Calculated properties

Q: What does DFT (PBE) give for CuAg₃I₄ [P4̄3m]?
A: The cell volume V (8 atoms) is 275.5 Å³.

Q: What does HSE06 hybrid DFT give for KIn3I4 [Cmmm]?
A: The unit cell volume is 706.9 Å³ and the number of atoms in the cell is 16.

Q: What does DFT (PBEsol) give for Mn3Co5 [Pmm2]?
A: The conventional cell volume (Z = 1) is 79.88 Å³.

Q: What does DFT (PBE) give for ordered Sn₀.₁₂₅Si₀.₈₇₅ [Pm]?
A: The unit cell volume is 176.9 Å³ and the number of atoms in the cell is 8.

Q: What does PBE+D3(BJ) give for MgGeO₃ ilmenite?
A: The cell volume V (hexagonal axes, 30 atoms) is 302.8 Å³.

Q: What does SCAN+rVV10 give for Zr₃AlC [Pm3̄m]?
A: The volume of the conventional unit cell is 91.65 Å³ and the number of atoms in the cell is 5.

Q: What does DFT (PBEsol) give for Ir₄CdAlB₄ [C2/m]?
A: The unit-cell volume is 233.6 Å³ and the number of formula units Z is 2.

Q: What does PET-MAD-S 1.6 (machine-learned potential) give for SnC [P6̄m2]?
A: The unit-cell volume (Z = 1) is 28.52 Å³.

Task: estimate the rev-vdW-DF2 result for Hg6Se2Te3S [C2].
Answer: conventional cell volume 671.6 Å³ and number of formula units Z 2

Task: estimate the r2SCAN meta-GGA result for BaCo₄O₇ [P6₃/m] (remark: not the ground state).
Answer: cell volume V 288.7 Å³, number of formula units Z 2 and volume per atom 12.03 Å³

Q: What does r2SCAN meta-GGA give for ZnWO4 [P2/c]?
A: The unit-cell volume is 131.5 Å³ and the number of atoms in the cell is 12.

Q: What does r²SCAN+rVV10 give for ZrTiS₄ [P2/m]?
A: The unit cell volume is 126.3 Å³, the number of formula units Z is 1 and the volume per atom is 21.05 Å³.

Task: estimate the BEEF-vdW result for VWRhPt [Pmmm].
Answer: unit cell volume (Z = 1) 58.75 Å³ and volume per atom 14.69 Å³

Task: estimate the r2SCAN meta-GGA result for Na₃Pu₄O₁₂ [P1̄].
Answer: volume of the unit cell 280.6 Å³ and number of formula units Z 1

Task: estimate the r²SCAN+rVV10 result for Tl₂Ba(SeO₃)₂ [R3̄m].
Answer: cell volume V (hexagonal axes, Z = 3) 889.7 Å³

Q: What does PET-OMat-S (machine-learned potential) give for Co₃IrAlGa₃ [Pmmm]?
A: The unit cell volume is 100.5 Å³, the number of formula units Z is 1 and the volume per atom is 12.56 Å³.

Q: What does HSE06+D3(BJ) give for NbSn3S8 [P-3m1]?
A: The cell volume V (Z = 1) is 255.3 Å³.

Q: What does r2SCAN meta-GGA give for GaAlSi₂O₆ [Fmm2]?
A: The conventional cell volume is 1340 Å³ and the number of atoms in the cell is 80.

Q: What does MACE-MPA-0 (machine-learned potential) give for 14H-SiC?
A: The unit cell volume is 295.8 Å³ and the number of atoms in the cell is 28.

Q: What does HSE06 hybrid DFT give for Ba₂IrS₆ [Fm3̄m]?
A: The volume of the unit cell is 791.0 Å³ and the number of formula units Z is 4.

Q: What does SevenNet-l3i5 (machine-learned potential) give for ZrNbCSi [R3m]?
A: The volume of the conventional unit cell (hexagonal axes) is 181.7 Å³ and the number of formula units Z is 3.

Q: What does r²SCAN+rVV10 give for AlB₃O₆ [P2₁/c]?
A: The unit cell volume is 363.2 Å³, the number of atoms in the cell is 40 and the volume per atom is 9.080 Å³.

Task: estimate the r2SCAN meta-GGA result for Ba₂CrO₄ [I4/mmm].
Answer: volume of the unit cell (Z = 2) 205.7 Å³

Task: estimate the SevenNet-l3i5+D3(BJ) (machine-learned potential) result for SnSSe [Cm].
Answer: cell volume (Z = 6) 441.2 Å³

Q: What does r²SCAN+rVV10 give for CrHfO₅ [Pnma]?
A: The volume of the conventional unit cell is 392.6 Å³, the number of formula units Z is 4 and the volume per atom is 14.02 Å³.

Task: estimate the SevenNet-l3i5 (machine-learned potential) result for Mg₂Ti₃SnO₁₀ [Cm].
Answer: unit cell volume 388.8 Å³ and number of atoms in the cell 32

Task: estimate the MACE-MPA-0 (machine-learned potential) result for Cd₂HgZn₃O₆ [P3m1].
Answer: unit-cell volume 177.3 Å³ and number of atoms in the cell 12

Task: estimate the HSE12s result for MnGaB [C2/m].
Answer: unit-cell volume 121.9 Å³ and number of atoms in the cell 12

Q: What does DFT (PBEsol) give for AgSi₂Bi₂As [Cc]?
A: The unit cell volume is 656.5 Å³ and the number of formula units Z is 4.

Q: What does rev-vdW-DF2 give for Nb2RuAg [P4/mmm]?
A: The volume of the conventional unit cell is 66.52 Å³, the number of atoms in the cell is 4 and the volume per atom is 16.63 Å³.

Q: What does r2SCAN meta-GGA give for KSr₂Si₃ON₅ [P2₁/c]?
A: The cell volume (Z = 4) is 677.8 Å³ and the volume per atom is 14.12 Å³.

Task: estimate the r2SCAN meta-GGA result for Pb₄PtS₃ [Pm3̄m].
Answer: conventional cell volume 201.0 Å³ and number of atoms in the cell 8